DFT results

We ran PBEsol on InMnH3 in R3m and found that its unit cell volume (hexagonal axes) is 120.0 Å³ and its number of atoms in the cell is 15. When rhombohedral perovskite cesium trichlorogermanate is calculated with SCAN, the unit cell volume (hexagonal axes, 15 atoms) is 473.9 Å³. We ran SevenNet-0+D3(BJ) (machine-learned potential) on C2H6O2S in Cmcm and found that its unit cell volume (44 atoms) is 384.8 Å³. When Mg7Se2Te5 in R3m is calculated with HSE06, the unit cell volume (hexagonal axes) is 1324 Å³ and the number of atoms in the cell is 42. We ran r2SCAN+rVV10 on plumbous oxide in Ibam and found that its unit cell volume (32 atoms) is 617.0 Å³. We ran HISS on ScHf4N4 in I4/m and found that its unit cell volume (18 atoms) is 229.9 Å³. When CaCu4Zn2 in I4/mmm is calculated with PBEsol, the unit cell volume (14 atoms) is 200.6 Å³ and the volume per atom is 14.33 Å³. When GeSiO4 in Pmn21 is calculated with PET-OMAD-S (machine-learned potential), the unit cell volume is 103.5 Å³, the number of formula units Z is 2 and the volume per atom is 8.628 Å³. We ran EAM (force field) on Pt3CuAl4 in R3 and found that its unit cell volume (hexagonal axes) is 357.3 Å³, its number of formula units Z is 3 and its volume per atom is 14.89 Å³. When YCuSeS in P3m1 is calculated with r2SCAN, the unit cell volume is 87.24 Å³, the number of atoms in the cell is 4 and the volume per atom is 21.81 Å³. When MgHgSnGeO6 in R3 is calculated with SevenNet-l3i5 (machine-learned potential), the unit cell volume (hexagonal axes, 30 atoms) is 357.5 Å³. When LiAuS in Fddd is calculated with r2SCAN, the unit cell volume (Z = 16) is 914.9 Å³. When Ge2N in Pm is calculated with r2SCAN, the unit cell volume is 1096 Å³ and the number of atoms in the cell is 66. We ran r2SCAN on Mg3Au4Ga7 in C2/m and found that its unit cell volume (28 atoms) is 508.2 Å³ and its volume per atom is 18.15 Å³. When Zr2CuAsP in P3m1 is calculated with HSE06 (remark: doubtful: the run may have ended in a false, metastable or unconverged electronic or spin state), the unit cell volume (10 atoms) is 171.3 Å³ and the volume per atom is 17.13 Å³. We ran r2SCAN on Ca2YRhO6 in P2_1/c and found that its unit cell volume is 253.4 Å³ and its number of atoms in the cell is 20. We ran r2SCAN on B3PAsSb in P3m1 and found that its unit cell volume is 86.68 Å³ and its number of atoms in the cell is 6. When B2 MgAg in Pm-3m is calculated with HSE06+D3, the unit cell volume is 34.14 Å³ and the number of formula units Z is 1. We ran PBE on PdNi3Ge2Si2 in Pm and found that its unit cell volume is 110.4 Å³ and its number of atoms in the cell is 8. When gallium monoarsenide in R-3m is calculated with LDA, the unit cell volume (hexagonal axes) is 269.8 Å³ and the number of atoms in the cell is 12. When Pt3NiGe2Si2 in Pm is calculated with PET-OMat-S (machine-learned potential), the unit cell volume is 122.6 Å³ and the number of formula units Z is 1. We ran r2SCAN on W3Nb in Pmm2 and found that its unit cell volume is 133.2 Å³, its number of atoms in the cell is 8 and its volume per atom is 16.64 Å³. We ran revPBE on Fe3P in I-4 and found that its unit cell volume is 365.8 Å³ and its number of atoms in the cell is 32. When Cs2VI5 in Fmm2 is calculated with r2SCAN+U+rVV10, the unit cell volume is 1505 Å³ and the number of formula units Z is 4.